First-principles data

Zn2NiNb (No. 123) | r²SCAN | optical absorption per unit volume of a small spherical particle in water between 400 and 700 nm: 14 μm²/μm³ | optical absorption per unit volume of a small spherical particle in water between 700 and 1350 nm: 7.1 μm²/μm³